Simulation summary

compound	symmetry	theory	remark	result
ZnO–HfO2–SnO2–In2O3 glass (57 mol% ZnO, 18.3 mol% HfO2, 17.2 mol% SnO2, 7.5 mol% In2O3)	-	r²SCAN+rVV10	a learned potential made the glass; this method failed its lab check; its conductivities tend to be low	Allen–Feldman thermal conductivity κAF at 300 K 0.822 W/mK; α(300 K) 0.306 mm²/s
C8H16N6NiO4	P21/c	r²SCAN+rVV10	-	electron density-of-states effective mass 21 mₑ; effective density of states at the conduction band edge at 300 K 2.4e+21 per cm³; E_CB2 − E_CB1 0.00 eV; effective hole mass for density of states calculations 21 mₑ; hole effective density of states (Nv) at 300 K 2.5e+21 per cm³; VB1–VB2 splitting 0.00 eV